Computed values

Crystal, Space group, Case, Theory, Result
Mn3Fe2Ge3, "P6_3/mcm, hexagonal", "double counting: fixed, kelvin: 600, wavelength: 532", r2SCAN+DMFT at 600 K with a fixed double counting, "paramagnet's gap in DMFT's optics 0.0 eV; reflectance at 532 nm by DMFT 45 %; absorption coefficient at 532 nm by DMFT 57.2 per μm; weight of the conductivity under 0.5 eV by DMFT, as a share of the bands' 95 %; solar absorptance of a metal's flat surface by DMFT 48 %; daylight transmittance of a metal's 10 nm film by DMFT 28 %"
Ti3CN2, "C2/m, monoclinic", "double counting: following, bands: r2scan, kelvin: 600, wavelength: 5000", r2SCAN+DMFT at 600 K with no U on the anions, "paramagnet's gap in DMFT's optics 0.0 eV; reflectance at 5000 nm by DMFT 95 %; absorption coefficient at 5000 nm by DMFT 54.4 per μm; weight of the conductivity under 0.5 eV by DMFT, as a share of the bands' 95 %; solar absorptance of a flat surface by DMFT 42.1 %; daylight transmittance of a metal's 10 nm film by DMFT 62 %"